LDA gives Cd1 Hg1 S1 Se1 in R3m, no. 160 a unit cell volume (hexagonal axes) of 311.0 Å³ and a number of formula units Z of 3.
PBE predicts that Zr3SiGe2O12 in P2 has a unit cell volume of 360.1 Å³ and a number of atoms in the cell of 18.
r²SCAN+rVV10 predicts that ruthenium(VI) oxide (RuO3) in P-1, no. 2 has a unit cell volume of 187.8 Å³ and a number of formula units Z of 4.
r2SCAN gives full-Heusler HfMnRh2 a unit cell volume (Z = 4) of 249.6 Å³ and a volume per atom of 15.60 Å³.
PBE gives Li2CoSiO4 in Pmn21 a unit cell volume of 166.7 Å³ and a number of formula units Z of 2.
r²SCAN+U gives molybdic anhydride (MoO3) in P213, no. 198 a unit cell volume (Z = 4) of 205.1 Å³.
PBE predicts that Be1 H4 K2 in P-3m1, no. 164 has a unit cell volume of 226.4 Å³ and a number of atoms in the cell of 14.
r²SCAN+rVV10 predicts that Ag4 Au1 Sn1 in C2/m, no. 12 has a unit cell volume of 215.3 Å³ and a number of atoms in the cell of 12.
r²SCAN+rVV10 predicts that Ga1 Ge2 Mo1 in I4/mmm, no. 139 has a unit cell volume of 262.4 Å³ and a number of formula units Z of 4.
r2SCAN predicts that Ac1 Cs1 F6 Zn1 in Imma, no. 74 has a unit cell volume (36 atoms) of 659.9 Å³.
PBE predicts that SbI3 in R-3 has a unit cell volume (hexagonal axes) of 1184 Å³ and a number of formula units Z of 6.
r²SCAN+rVV10 predicts that As1 B1 Ba3 O3 in P63/mmc, no. 194 has a unit cell volume (16 atoms) of 362.9 Å³ and a volume per atom of 22.68 Å³.